Calculated properties

According to GGA-PBEsol, Ta$_2$Nb$_2$VN$_5$ in P$\bar{6}$m2, #187 (remark: without LO-TO splitting) has a highest zone-center phonon frequency of 635 cm-1.
At the HSE06 level, SrCaSn$_2$O$_6$ in Pmc2$_1$, #26 (constrained to the SrCaPb$_2$O$_6$ lattice) shows a calculated smallest direct gap of 2.843 eV.
At the r²SCAN level, the complex formed by a H interstitial and substitutional W on the In site in indium gallium zinc oxide in P2/m, #10 (ordered alloy phase) (remark: W_In–H_i(+4) may not be converged) shows a transition level above valence band (+4/+3) of 0.98 eV.
According to HSE06, AgBS2 in I-42d has a calculated least direct gap of 3.14 eV.
At the HSE06 level, SrGdAu$_2$Ga$_2$ in P$\bar{3}$m1, #164 shows a calculated band gap of 0.00 eV.
At the r²SCAN+rVV10 level, In2SbP in I-42d (at 300 K) shows a frequency below which heat is carried in 100 nm grains (50%) of 54 cm-1 and a frequency below which heat is carried in 100 nm grains (90%) of 124 cm-1.
At the r²SCAN + spin-orbit coupling level, holes in indium tribromide in C2/m, #12 shows a Seebeck coefficient at 300 K (doping 1e+18 per cm³) of 708 μV/K, a Seebeck coefficient at 300 K (doping 1e+19 per cm³) of 510 μV/K, a Seebeck coefficient at 300 K (doping 1e+20 per cm³) of 318 μV/K and a Seebeck coefficient at 300 K (doping 1e+21 per cm³) of 143 μV/K.
According to r²SCAN, K$_2$EuIrO$_6$ in Fm$\bar{3}$m, #225 has a states at Fermi level with spin-orbit coupling of 0.48 per eV per atom.
According to r²SCAN, Cu$_6$ZnGa$_2$ in C2/m, #12 has a mean Bader basin volume (Cu) of 12.1 Å³, a mean Bader basin volume (Zn) of 12.1 Å³ and a mean Bader basin volume (Ga) of 13.2 Å³.
According to r²SCAN, In$_2$ZnN in Cmcm, #63 has a calculated band gap of 0.00 eV.
At the PET-OMat-S+D3(BJ) (machine-learned potential) level, Pt2I3Br2Cl in P1 shows a bulk modulus of 21 GPa.
According to r²SCAN, Ca12PtZn6 in Im-3 has a calculated band gap with spin-orbit coupling of 0.00 eV.
According to r²SCAN with HSE06 band edges, substitutional Se on the P site in CaIr$_2$P$_2$ in P3$_2$21, #154 (under the most favorable growth conditions for the defect) (remark: further charges may be stable) has a formation energy with Fermi level at valence band top (charge +1) of 2.35 eV, a formation energy with Fermi level at valence band top (charge -1) of 3.47 eV, a formation energy with Fermi level at valence band top (charge -2) of 4.25 eV and a formation energy with Fermi level at valence band top (charge -3) of 5.05 eV.
According to r²SCAN, Rb$_2$BeO$_2$ in C2/m, #12 (remark: elastically unstable) has an elastic constant (C11) of 42.9 GPa, an elastic constant (C12) of 11.8 GPa, an elastic constant (C13) of 12.0 GPa, an elastic constant (C22) of 56.6 GPa, an elastic constant (C23) of 27.5 GPa and an elastic constant (C33) of 46.1 GPa.
At the r²SCAN + spin-orbit coupling level, aluminium monoxycarbide in R$\bar{3}$m, #166 shows a valence spin splitting of 0.00 meV, a valence spin splitting coefficient α of 0.00 eV Å, a conduction spin splitting of 0.00 meV and a conduction spin splitting coefficient α of 0.00 eV Å.
At the r²SCAN level, a random alloy of Mg$_x$Ca$_{1-x}$S (x = 0.492) in Fm$\bar{3}$m, #225 shows a mean nearest neighbour distances (Mg–S) of 2.68 Å and a mean nearest neighbour distances (Ca–S) of 2.79 Å.